Calculated properties

Task: estimate the r2SCAN result for Fe4Pd15Sb (P4/mmm).
Answer: DOS at the Fermi level 0.45 per eV per atom

Task: estimate the r2SCAN result for AgZn(SO4)2 (C2/m, monoclinic).
Answer: zz component of the Ag electric-field-gradient tensor in its principal axis system 12.7 ×10²¹ V/m², EFG asymmetry (Ag) 0.40, zz component of the Zn electric-field-gradient tensor in its principal axis system -2.66 ×10²¹ V/m², EFG asymmetry (Zn) 0.13, size of the Zn NMR quadrupolar coupling C_Q 7.85 MHz and highest pure quadrupole resonance frequency of zinc 2.35 MHz

Q: What does r2SCAN give for KAlSi3O8 (P-1, triclinic)?
A: The Si–O nearest-neighbor distance is 1.59 angstrom, the Al–O nearest-neighbor distance is 1.74 angstrom and the K–O nearest-neighbor distance is 2.71 angstrom.

Task: estimate the r2SCAN+rVV10 result for C19H14O4 (P-1, triclinic).
Answer: formation enthalpy -0.14 eV/atom

Q: What does HSE06 give for F_O in lithium orthogermanate (Cmcm, orthorhombic) (Wyckoff position 8f (0, 0.2, 0.51))?
A: The charge-state transition level (1+/0) referenced to the VBM is 4.44 eV, the charge-state transition level (1+/0) under the CBM is 1.75 eV, the charge-state transition level (0/1−) referenced to the VBM is 4.50 eV and the charge-state transition level (0/1−) under the CBM is 1.69 eV.

Task: estimate the r2SCAN+U result for Li4CrW2SbO12 (P1).
Answer: volume per atom 10.0 Å³/atom

Q: What does r2SCAN+rVV10 give for Rb3SnBiSb2 (Cm, monoclinic)?
A: The zz component of the Sn electric-field-gradient tensor in its principal axis system is -15.8 ×10²¹ V/m², the EFG asymmetry (Sn) is 0.34, the zz component of the Bi electric-field-gradient tensor in its principal axis system is -55.8 ×10²¹ V/m², the EFG asymmetry (Bi) is 0.35, the size of the Bi NMR quadrupolar coupling C_Q is 569 MHz and the highest pure quadrupole resonance frequency of bismuth is 93.9 MHz.

Task: estimate the r2SCAN result for K2Zn2MnS4 (C2/m).
Answer: magnetic moment per atom 0.00 μ_B/atom

Q: What does r2SCAN+rVV10 give for amorphous InGaZnO (atomic ratio In:Ga:Zn:O = 16.7:16.7:8.3:58.3) (remark: a learned potential made the glass)?
A: The minimum thermal conductivity κ_min at 300 K from the Cahill model is 0.93 W m⁻¹ K⁻¹, the glass-limit thermal conductivity from Cahill's formula for T ≫ Θ_D is 1.0 W m⁻¹ K⁻¹, the longitudinal sound speed c_L is 4.90 km s⁻¹ and the transverse sound velocity is 2.58 km s⁻¹.

Q: What does HSE06 give for CsLiMnTe2 (I-4m2, tetragonal) (biaxially strained by -0.8% in the (001) plane) (remark: not the ground state)?
A: The lowest Γ-point phonon frequency excluding acoustic modes (imaginary reported as negative) is 46.24 1/cm.

Task: estimate the r2SCAN result for AgZrSi2O7 (C2).
Answer: O 2p orbital occupancy per atom 5.1 and O 2p-band center vs. VBM (occupied states) -2.83 eV

Q: What does r2SCAN give for Ca(HSeO3)2·H2O (P-1, triclinic) (T/K = 300)?
A: The median group velocity of heat-carrying phonons is 2.2 km s⁻¹ and the median lifetime of the phonons responsible for heat conduction is 6.2 ps.

Task: estimate the r2SCAN+rVV10 result for C14H24N6O12S2Zn (P-1, triclinic).
Answer: electron DOS effective mass 8.5 m_e, effective density of states in the conduction band at 300 K 6.2e+20 cm^-3, energy difference between the first and second conduction bands 0.02 eV, effective hole mass 8.8 m_e, density of states effective mass of holes 6.8 m_e and effective density of states in the valence band at 300 K 4.5e+20 cm^-3

Q: What does r2SCAN+U+rVV10 give for NiCo2O6 (C2/m)?
A: The 44 component of the elastic stiffness tensor in Voigt notation is 71.3 GPa, the 55 component of the elastic stiffness tensor in Voigt notation is 91.2 GPa, the 66 component of the elastic stiffness tensor in Voigt notation is 69.8 GPa, the 15 component of the elastic stiffness tensor in Voigt notation is 68.9 GPa, the 25 component of the elastic stiffness tensor in Voigt notation is 37.4 GPa and the 35 component of the elastic stiffness tensor in Voigt notation is 85.2 GPa.

Q: What does r2SCAN give for lead(II) titanate (C2/c, monoclinic)?
A: The 44 component of the elastic stiffness tensor in Voigt notation is 32.8 GPa, the 55 component of the elastic stiffness tensor in Voigt notation is 32.6 GPa, the 66 component of the elastic stiffness tensor in Voigt notation is 25.0 GPa, the 15 component of the elastic stiffness tensor in Voigt notation is -1.9 GPa, the 25 component of the elastic stiffness tensor in Voigt notation is -10.8 GPa and the 35 component of the elastic stiffness tensor in Voigt notation is 14.2 GPa.

Task: estimate the r2SCAN+rVV10 result for C12H26Cl2N2O2 (P-1, triclinic).
Answer: average C Bader charge 0.19 e, average H Bader charge 0.15 e, average O Bader charge -1.19 e, average N Bader charge -1.13 e and average Cl Bader charge -0.76 e